Simulation summary

[r2SCAN+rVV10] magnesium aluminate (110) on boron phosphide (110): work of interfacial separation = 1.57 J/m², shortest interatomic distance across the interface = 1.45 angstrom, interfacial dipole energy = -1.37 eV
[r²SCAN] CuCs2O3 (Cmcm): formation enthalpy = -0.9 eV per atom
[r²SCAN] LuPrO3 perovskite, at 300 K: phonon frequency below which 50% of the heat is carried = 48 cm⁻¹, phonon frequency below which 90% of the heat is carried = 222 cm⁻¹
[r²SCAN] Ni2Pt (Immm): relative change in magnetic moment per unit volumetric strain, (dM/M)/(dV/V) = 0.88, B = 225 GPa
[r2SCAN with HSE06 band edges] yavapaiite-type BaGeP2O8 (C2/m), K-for-Ba substitution (remark: further charges may be stable): ZPL (e⁻ capture at q = 0) = 5.23 eV, reorganization energy for electron capture by the q = 0 defect = 1.34 eV, mean energy of the phonons coupled to electron capture by a center of charge 0 = 84 meV, lower-bound estimate of the Huang–Rhys parameter S for electron trapping in charge state 0 = 15.9, classical electron capture barrier ΔE_b (initial charge 0) = 2.83 eV, peak emission energy E_em for electron capture at charge 0 (if radiative) = 3.89 eV
[r²SCAN] ThLiNS (R-3m): volume = 18 Å^3/atom
[r2SCAN+rVV10] non-crystalline aluminum hafnium oxynitride (Al0.59Hf0.41O1.117N0.392) (remark: a learned potential made the glass): density ρ = 6.407 g cm⁻³, tensile modulus = 168.633 GPa, mean cation coordination number = 5.087, mean bond length ⟨d⟩ = 1.974 angstrom, energy of formation ΔE_f = -2.881 eV per atom
[r²SCAN] Cd2Mg3Ag2I12 (P2/m), (011) facet (remark: perhaps lowered by a distortion): surface energy γ = 0.1 J/m²